Computed values

monoclinic Pd₅Au₂Zn₂ in C2/m | r2SCAN | field gradient Vzz (Zn) -1.33 ×10²¹ V/m² | field gradient's asymmetry (Zn) 0.75 | quadrupole coupling size (Zn) 3.91 MHz | highest NQR line (Zn) 1.08 MHz
hexagonal Ta₄GeC₂P in P6̄m2 | r2SCAN | field gradient Vzz (Ge) -9.20 ×10²¹ V/m² | field gradient's asymmetry (Ge) 0.00 | quadrupole coupling size (Ge) 43.6 MHz | highest NQR line (Ge) 7.26 MHz | field gradient Vzz (C) 0.16 ×10²¹ V/m² | field gradient's asymmetry (C) 0.00
tetragonal ScTi₂Rh₃ in P4/mmm | r2SCAN | field gradient Vzz (Sc) -2.46 ×10²¹ V/m² | field gradient's asymmetry (Sc) 0.00 | quadrupole coupling size (Sc) 13.1 MHz | highest NQR line (Sc) 2.81 MHz | field gradient Vzz (Ti) 0.13 ×10²¹ V/m² | field gradient's asymmetry (Ti) 0.00
Ba2AlF7 in C2/c | r2SCAN | field gradient Vzz (Ba) 8.93 ×10²¹ V/m² | field gradient's asymmetry (Ba) 0.63 | quadrupole coupling size (Ba) 50.9 MHz | highest NQR line (Ba) 27.1 MHz | field gradient Vzz (Al) 0.90 ×10²¹ V/m² | field gradient's asymmetry (Al) 0.45
CrSbPoO6 in P-31c | r2SCAN+U | field gradient Vzz (Cr) 0.47 ×10²¹ V/m² | field gradient's asymmetry (Cr) 0.00 | quadrupole coupling size (Cr) 1.71 MHz | highest NQR line (Cr) 0.856 MHz | field gradient Vzz (Sb) 4.07 ×10²¹ V/m² | field gradient's asymmetry (Sb) 0.01
tetragonal CaCu₈P₄ in I4/m | r2SCAN | field gradient Vzz (Ca) 0.17 ×10²¹ V/m² | field gradient's asymmetry (Ca) 0.00 | quadrupole coupling size (Ca) 0.163 MHz | highest NQR line (Ca) 0.035 MHz | field gradient Vzz (P) 1.33 ×10²¹ V/m² | field gradient's asymmetry (P) 0.43
rhombohedral RbNa₂AcI₆ in R3 | r2SCAN+rVV10 | field gradient Vzz (Rb) 1.72 ×10²¹ V/m² | field gradient's asymmetry (Rb) 0.00 | quadrupole coupling size (Rb) 5.54 MHz | highest NQR line (Rb) 2.77 MHz | field gradient Vzz (Ac) 2.23 ×10²¹ V/m² | field gradient's asymmetry (Ac) 0.00
trigonal La₃Ga₅TaO₁₄ in P321 | r2SCAN | field gradient Vzz (La) -8.18 ×10²¹ V/m² | field gradient's asymmetry (La) 0.39 | quadrupole coupling size (La) 40.7 MHz | highest NQR line (La) 8.60 MHz | field gradient Vzz (Ta) -35.5 ×10²¹ V/m² | field gradient's asymmetry (Ta) 0.00
orthorhombic In₃Sn₂Bi₂ in Immm | r2SCAN+rVV10 | field gradient Vzz (Sn) 4.55 ×10²¹ V/m² | field gradient's asymmetry (Sn) 0.04 | field gradient Vzz (Bi) -9.02 ×10²¹ V/m² | field gradient's asymmetry (Bi) 0.28 | quadrupole coupling size (Bi) 92.1 MHz | highest NQR line (Bi) 15.2 MHz
rhombohedral Ra₃MnThS₆ in R3̄c | r2SCAN+rVV10 | field gradient Vzz (Ra) 13.6 ×10²¹ V/m² | field gradient's asymmetry (Ra) 0.14 | field gradient Vzz (Mn) -0.71 ×10²¹ V/m² | field gradient's asymmetry (Mn) 0.00 | quadrupole coupling size (Mn) 5.69 MHz | highest NQR line (Mn) 1.71 MHz
CoAm2(SO4)2(TeO3)2 in P-1 | r2SCAN+U | field gradient Vzz (S) 1.68 ×10²¹ V/m² | field gradient's asymmetry (S) 0.33 | quadrupole coupling size (S) 2.82 MHz | highest NQR line (S) 1.43 MHz
tetragonal ordered Cs₀.₅Na₀.₅N₂ in I4₁/amd | r2SCAN | field gradient Vzz (Cs) 6.09 ×10²¹ V/m² | field gradient's asymmetry (Cs) 0.00 | quadrupole coupling size (Cs) 0.505 MHz | highest NQR line (Cs) 0.108 MHz | field gradient Vzz (Na) 1.07 ×10²¹ V/m² | field gradient's asymmetry (Na) 0.00
rhombohedral CsRu₂O₈ in R3̄m | r2SCAN | field gradient Vzz (Cs) -2.51 ×10²¹ V/m² | field gradient's asymmetry (Cs) 0.00 | quadrupole coupling size (Cs) 0.208 MHz | highest NQR line (Cs) 0.045 MHz | field gradient Vzz (Ru) -2.22 ×10²¹ V/m² | field gradient's asymmetry (Ru) 0.01
La2Rh2Ir3B4 in Fmmm | r2SCAN | field gradient Vzz (B) 0.84 ×10²¹ V/m² | field gradient's asymmetry (B) 0.67 | quadrupole coupling size (B) 0.822 MHz | highest NQR line (B) 0.441 MHz
HfFe4B2 in P42/mnm | r2SCAN | field gradient Vzz (Hf) -13.7 ×10²¹ V/m² | field gradient's asymmetry (Hf) 0.57 | quadrupole coupling size (Hf) 1117 MHz | highest NQR line (Hf) 231 MHz | field gradient Vzz (Fe) -4.01 ×10²¹ V/m² | field gradient's asymmetry (Fe) 0.54
C18H10F2N2O4 in P-1 | r2SCAN+rVV10 | field gradient Vzz (N) -7.97 ×10²¹ V/m² | field gradient's asymmetry (N) 0.27 | quadrupole coupling size (N) 3.94 MHz | highest NQR line (N) 3.22 MHz | field gradient Vzz (F) 28.3 ×10²¹ V/m² | field gradient's asymmetry (F) 0.15
monoclinic TaNbC in C2/m | r2SCAN | field gradient Vzz (Ta) -7.99 ×10²¹ V/m² | field gradient's asymmetry (Ta) 0.10 | quadrupole coupling size (Ta) 612 MHz | highest NQR line (Ta) 131 MHz | field gradient Vzz (Nb) -3.10 ×10²¹ V/m² | field gradient's asymmetry (Nb) 0.16
trigonal Y₂O₂Se in P3̄m1 | r2SCAN | field gradient Vzz (Se) 6.41 ×10²¹ V/m² | field gradient's asymmetry (Se) 0.00
tetragonal ZrTi₂InN in P4/mmm | r2SCAN | field gradient Vzz (N) 0.98 ×10²¹ V/m² | field gradient's asymmetry (N) 0.02 | quadrupole coupling size (N) 0.487 MHz | highest NQR line (N) 0.367 MHz
triclinic C₁₀H₁₃BrO₄S in P1̄ | r2SCAN+rVV10 | field gradient Vzz (S) -1.34 ×10²¹ V/m² | field gradient's asymmetry (S) 0.96 | quadrupole coupling size (S) 2.24 MHz | highest NQR line (S) 1.28 MHz | field gradient Vzz (Br) 76.5 ×10²¹ V/m² | field gradient's asymmetry (Br) 0.04
monoclinic C₇H₆AgF₃N₄O₃S in P2₁ | r2SCAN+rVV10 | field gradient Vzz (Ag) -23.5 ×10²¹ V/m² | field gradient's asymmetry (Ag) 0.05 | field gradient Vzz (S) 2.83 ×10²¹ V/m² | field gradient's asymmetry (S) 0.14 | quadrupole coupling size (S) 4.75 MHz | highest NQR line (S) 2.38 MHz
Y3MgPd3 in Cmcm | r2SCAN | field gradient Vzz (Mg) 2.59 ×10²¹ V/m² | field gradient's asymmetry (Mg) 0.17 | quadrupole coupling size (Mg) 12.5 MHz | highest NQR line (Mg) 3.72 MHz
TiCrSi in Pnma | r2SCAN | field gradient Vzz (Ti) 0.66 ×10²¹ V/m² | field gradient's asymmetry (Ti) 0.38 | quadrupole coupling size (Ti) 3.94 MHz | highest NQR line (Ti) 0.831 MHz | field gradient Vzz (Cr) 2.11 ×10²¹ V/m² | field gradient's asymmetry (Cr) 0.86
rhombohedral CdAlSbPo in R3m | r2SCAN+rVV10 | field gradient Vzz (Sb) -3.51 ×10²¹ V/m² | field gradient's asymmetry (Sb) 0.00 | quadrupole coupling size (Sb) 46.1 MHz | highest NQR line (Sb) 13.8 MHz | field gradient Vzz (Po) 32.6 ×10²¹ V/m² | field gradient's asymmetry (Po) 0.00
rhombohedral LiV₃Cl₈ in R3̄m | r2SCAN+U+rVV10 | field gradient Vzz (Li) 0.00 ×10²¹ V/m² | field gradient Vzz (V) -1.78 ×10²¹ V/m² | field gradient's asymmetry (V) 0.59 | quadrupole coupling size (V) 2.24 MHz | highest NQR line (V) 0.463 MHz
hexagonal VCoAs in P6̄2m | r2SCAN | field gradient Vzz (V) -2.62 ×10²¹ V/m² | field gradient's asymmetry (V) 0.63 | quadrupole coupling size (V) 3.29 MHz | highest NQR line (V) 0.675 MHz | field gradient Vzz (Co) -2.52 ×10²¹ V/m² | field gradient's asymmetry (Co) 0.25
YPdAl in Pnma | r2SCAN | field gradient Vzz (Y) 5.14 ×10²¹ V/m² | field gradient's asymmetry (Y) 0.13 | field gradient Vzz (Al) -1.15 ×10²¹ V/m² | field gradient's asymmetry (Al) 0.73 | quadrupole coupling size (Al) 4.07 MHz | highest NQR line (Al) 1.13 MHz
monoclinic CuMn₃Br₈ in C2/m | r2SCAN+U+rVV10 | field gradient Vzz (Cu) 16.7 ×10²¹ V/m² | field gradient's asymmetry (Cu) 0.03 | quadrupole coupling size (Cu) 88.6 MHz | highest NQR line (Cu) 44.3 MHz
orthorhombic Cu₂AuSn in Ama2 | r2SCAN | field gradient Vzz (Sn) 6.95 ×10²¹ V/m² | field gradient's asymmetry (Sn) 0.12
orthorhombic La₂SiP in Cmcm | r2SCAN+rVV10 | field gradient Vzz (Si) -4.13 ×10²¹ V/m² | field gradient's asymmetry (Si) 0.47 | field gradient Vzz (P) -0.58 ×10²¹ V/m² | field gradient's asymmetry (P) 0.28
monoclinic Tl₃BSeS₂ in P2₁/m | r2SCAN+rVV10 | field gradient Vzz (S) 5.77 ×10²¹ V/m² | field gradient's asymmetry (S) 0.66 | quadrupole coupling size (S) 9.69 MHz | highest NQR line (S) 5.19 MHz
Na2Y2NpSe6 in C2/m | r2SCAN+rVV10 | field gradient Vzz (Na) -0.089 ×10²¹ V/m² | field gradient's asymmetry (Na) 0.10 | quadrupole coupling size (Na) 0.223 MHz | highest NQR line (Na) 0.112 MHz | field gradient Vzz (Y) 1.45 ×10²¹ V/m² | field gradient's asymmetry (Y) 0.33